First-principles data

We ran SevenNet-0 (machine-learned potential) on Ge2 Sc1 Zn2 (I4/mmm) and found that its cell volume V is 175.7 Å³ and its number of atoms in the cell is 10.
We ran r²SCAN on As1 Pt8 Sr2 (Amm2) and found that its cell volume V is 419.1 Å³ and its number of formula units Z is 2.
We ran AM05 on Au1 Cu1 Pd2 Sn4 (P-3m1) and found that its cell volume V (8 atoms) is 158.7 Å³ and its volume per atom is 19.83 Å³.
When Ca1 Hg3 (P6_3/mmc) is calculated with r²SCAN, the cell volume V (Z = 2) is 196.4 Å³.
We ran HSE on HfZr3Cu2 (P4mm) and found that its cell volume V is 116.3 Å³ and its number of atoms in the cell is 6.
When Ca1 In4 Pd1 (Pmma) is calculated with r²SCAN, the cell volume V (Z = 2) is 284.3 Å³.
When Li1 O2 Y1 (P6_3/mmc) is calculated with MACE-MPA-0 (machine-learned potential), the cell volume V (8 atoms) is 124.4 Å³.
We ran GGA-PBEsol on Fe1 In2 Mn1 O6 (P-6m2) and found that its cell volume V is 116.9 Å³ and its number of atoms in the cell is 10.
We ran r2SCAN+D3(BJ) on hexagonal zinc indium sulfide (P6_3mc) and found that its cell volume V is 317.6 Å³ and its number of atoms in the cell is 14.
When Cu1 Ge2 La1 Ni1 (I-4m2) is calculated with PET-OMat-S (machine-learned potential), the cell volume V is 178.9 Å³ and the number of formula units Z is 2.
When La3Mg4Lu (P4/mmm) is calculated with HSE, the cell volume V is 241.6 Å³ and the number of atoms in the cell is 8.
We ran r²SCAN on Y2(SeO4)3 (Pbcn) and found that its cell volume V (68 atoms) is 1225 Å³ and its volume per atom is 18.01 Å³.
When ordered Sn0.2Ge0.8S (Cm) is calculated with GGA-PBEsol, the cell volume V (20 atoms) is 405.7 Å³ and the volume per atom is 20.28 Å³.
When HgIn2Se4 (I-4) is calculated with r²SCAN, the cell volume V is 411.9 Å³ and the number of formula units Z is 2.
When Cu1 Sb1 (P6_3/mmc) is calculated with r²SCAN, the cell volume V is 77.08 Å³, the number of formula units Z is 2 and the volume per atom is 19.27 Å³.
We ran GGA-PBEsol on B4 Co4 Fe1 Mn3 (Amm2) and found that its cell volume V is 204.6 Å³ and its number of atoms in the cell is 24.